Simulation summary

InAlF₄ (P4/mmm, no. 123)
functional: DFT-r2SCAN
energy above the hull (EAH): 43 meV per atom
cohesive energy (E_coh): 4.75 eV atom⁻¹
mass density: 4.32 g/cm3

RbGaO₂ (Pbca, no. 61)
functional: r2SCAN shifted to the HSE06 gap
static index of refraction (electronic only): 1.71
high-frequency relative permittivity: 2.92
index of refraction n for 589 nm light: 1.73
static electronic birefringence: 0.007
birefringence at 589 nm: 0.007
Abbe number Vd: 43